Calculated properties

r²SCAN run on calcium platinum germanide (Ca2Pt3Ge5) (space group No. 36) finished: states at Fermi level with spin-orbit coupling = 0.28 per eV per atom
r²SCAN run on NpPN (space group Cmcm) finished: states at Fermi level with spin-orbit coupling = 0.61 per eV per atom
r²SCAN run on Hf6PdSb2 (space group P-62m) finished: states at Fermi level with spin-orbit coupling = 0.51 per eV per atom
r²SCAN run on In-Sn-Bi compound In12Sn6Bi (space group No. 166) finished: states at Fermi level with spin-orbit coupling = 0.41 per eV per atom
r²SCAN run on Hf-Fe-Co compound Hf2FeCo (space group No. 123) finished: states at Fermi level with spin-orbit coupling = 0.42 per eV per atom, cohesive energy with spin-orbit coupling = 5.60 eV/atom
r²SCAN run on La2Pt3Ge (space group Pmm2) finished: states at Fermi level with spin-orbit coupling = 0.50 per eV per atom
r²SCAN run on gadolinium bismuth oxide (Gd6BiO12) (space group No. 148) finished: states at Fermi level with spin-orbit coupling = 0.35 per eV per atom
r²SCAN run on Co-Ir compound CoIr (space group No. 59) finished: states at Fermi level with spin-orbit coupling = 1.01 per eV per atom, cohesive energy with spin-orbit coupling = 5.46 eV/atom
r²SCAN run on rhodium platinum germanide (RhPtGe2) (space group No. 26) finished: states at Fermi level with spin-orbit coupling = 0.16 per eV per atom
r²SCAN run on Ca-Y-Rh-Sn compound CaYRh4Sn2 (space group No. 187) finished: states at Fermi level with spin-orbit coupling = 0.61 per eV per atom
r²SCAN run on InTa2Se2S2 (space group Imm2) finished: states at Fermi level with spin-orbit coupling = 0.34 per eV per atom
r²SCAN run on potassium manganese uranium sulfide (K2Mn2US6) (space group No. 12) finished: states at Fermi level with spin-orbit coupling = 0.16 per eV per atom
r²SCAN run on Mn2RuIr6 (space group P-1) finished: states at Fermi level with spin-orbit coupling = 0.95 per eV per atom, cohesive energy with spin-orbit coupling = 5.81 eV/atom
r²SCAN run on La2Ni4Sb3As (space group P-4m2) finished: states at Fermi level with spin-orbit coupling = 0.38 per eV per atom
r²SCAN run on lithium ruthenium tin nitride (Li2RuSnN) (space group No. 123) finished: states at Fermi level with spin-orbit coupling = 0.18 per eV per atom
r²SCAN run on magnesium iridium oxide (MgIr2O6) (space group No. 150) finished: states at Fermi level with spin-orbit coupling = 0.53 per eV per atom, cohesive energy with spin-orbit coupling = 4.79 eV/atom
r²SCAN run on Ca-Sc-Sn compound CaScSn2 (space group No. 38) finished: states at Fermi level with spin-orbit coupling = 0.68 per eV per atom
r²SCAN run on Ni-Ga-Sn compound Ni5Ga2Sn (space group No. 139) finished: states at Fermi level with spin-orbit coupling = 0.48 per eV per atom
r²SCAN run on palladium lead sulfide (Pd3Pb2S2) (space group No. 166) finished: states at Fermi level with spin-orbit coupling = 0.28 per eV per atom
r²SCAN run on Mg-Au-Ga compound Mg2Au5Ga (space group No. 139) finished: states at Fermi level with spin-orbit coupling = 0.26 per eV per atom
r²SCAN run on Y-Rh-Sn compound Y2Rh2Sn (space group No. 71) finished: states at Fermi level with spin-orbit coupling = 0.69 per eV per atom
r²SCAN run on Zr-Pt-Au compound Zr2PtAu3 (space group No. 99) finished: states at Fermi level with spin-orbit coupling = 0.31 per eV per atom
r²SCAN run on Y-Co-Au-Al compound Y2CoAuAl4 (space group No. 38) finished: states at Fermi level with spin-orbit coupling = 0.40 per eV per atom
r²SCAN run on O12SbTm6 (space group No. 148) (remark: 4f levels left out) finished: states at Fermi level with spin-orbit coupling = 0.41 per eV per atom
r2SCAN+U run on cubic O3PbV (space group No. 221) finished: states at Fermi level with spin-orbit coupling = 0.30 per eV per atom
r²SCAN run on SrPtZn2 (space group R-3m) finished: states at Fermi level with spin-orbit coupling = 0.45 per eV per atom
r²SCAN run on YAu5 (space group F-43m) finished: states at Fermi level with spin-orbit coupling = 0.48 per eV per atom
r²SCAN run on Fe-Ir-Zn compound FeIr6Zn (space group No. 123) finished: states at Fermi level with spin-orbit coupling = 0.85 per eV per atom, cohesive energy with spin-orbit coupling = 5.59 eV/atom
r²SCAN run on Ca-Mg-Pt-Sn compound CaMgPtSn (space group No. 38) finished: states at Fermi level with spin-orbit coupling = 0.34 per eV per atom
r²SCAN run on Sc3Zr3TaN8 (space group R-3m) finished: states at Fermi level with spin-orbit coupling = 0.15 per eV per atom, cohesive energy with spin-orbit coupling = 6.87 eV/atom
r²SCAN run on LaMgTl (space group P-62m) finished: states at Fermi level with spin-orbit coupling = 0.11 per eV per atom
r2SCAN+rVV10 run on thallium copper manganese telluride (TlCu2MnTe4) (space group No. 121) finished: states at Fermi level with spin-orbit coupling = 0.32 per eV per atom